[DFT (r2SCAN)] TiMo2TaSi4 [Pmm2], +2.4% biaxial strain in the (100) plane: longest distance from Si to its first shell of neighbours = 3.047 Å, strain normal to the (100) plane = -2.438 %
[DFT (r2SCAN)] Si6CSn4Ge [P1, #1]: longest distance from Si to its first shell of neighbours = 2.651 Å
[DFT (r2SCAN)] coesite (SiO2) [C2/c], -1.2% biaxial strain in the (100) plane: longest distance from Si to its first shell of neighbours = 1.620 Å, strain normal to the (100) plane = 0.616 %